Within r²SCAN and HSE06, CsVP2S7 (space group C2) (remark: signs depend on the cell's orientation) is found to have a piezoelectric matrix element e34 (stress-charge form) of -0.03 C m⁻² and a piezoelectric matrix element e36 (stress-charge form) of -0.01 C m⁻².
Within r2SCAN meta-GGA, BiWSbO6 (space group C2) (remark: signs depend on the cell's orientation) is found to have a piezoelectric matrix element e34 (stress-charge form) of -2.73 C m⁻² and a piezoelectric matrix element e36 (stress-charge form) of 0.12 C m⁻².
Within r²SCAN+rVV10 and r²SCAN, SrCaMgAsP (space group Cmc21) (remark: signs depend on the cell's orientation) is found to have a piezoelectric matrix element e15 (stress-charge form) of 0.03 C m⁻², a piezoelectric matrix element e24 (stress-charge form) of 0.23 C m⁻², a piezoelectric matrix element e31 (stress-charge form) of -0.14 C m⁻², a piezoelectric matrix element e32 (stress-charge form) of 0.53 C m⁻² and a piezoelectric matrix element e33 (stress-charge form) of -0.62 C m⁻².
Within r2SCAN meta-GGA, CaLaMgTaO6 (space group Pc) (remark: signs depend on the cell's orientation) is found to have a piezoelectric matrix element e31 (stress-charge form) of -0.06 C m⁻², a piezoelectric matrix element e32 (stress-charge form) of 0.05 C m⁻², a piezoelectric matrix element e33 (stress-charge form) of -0.19 C m⁻² and a piezoelectric matrix element e35 (stress-charge form) of 0.15 C m⁻².
Within r2SCAN meta-GGA, Tb3Cu3Sb4 (space group I-43d) (remark: signs depend on the cell's orientation) is found to have a piezoelectric matrix element e14 (stress-charge form) of -0.69 C m⁻².
Within r2SCAN meta-GGA, Cu2ZnSiTe2S2 (space group C2) (remark: signs depend on the cell's orientation) is found to have a piezoelectric matrix element e14 (stress-charge form) of 0.06 C m⁻², a piezoelectric matrix element e16 (stress-charge form) of 0.02 C m⁻², a piezoelectric matrix element e21 (stress-charge form) of 0.06 C m⁻², a piezoelectric matrix element e22 (stress-charge form) of 0.07 C m⁻², a piezoelectric matrix element e23 (stress-charge form) of 0.05 C m⁻² and a piezoelectric matrix element e25 (stress-charge form) of 0.04 C m⁻².
Within r2SCAN meta-GGA, huntite-type dysprosium aluminium borate (remark: signs depend on the cell's orientation) is found to have a piezoelectric matrix element e11 (stress-charge form) of 0.95 C m⁻² and a piezoelectric matrix element e14 (stress-charge form) of -0.34 C m⁻².
Within r2SCAN meta-GGA, ZnAl2GeN4 (space group I-42m) (remark: signs depend on the cell's orientation) is found to have a piezoelectric matrix element e14 (stress-charge form) of -0.40 C m⁻² and a piezoelectric matrix element e36 (stress-charge form) of -0.45 C m⁻².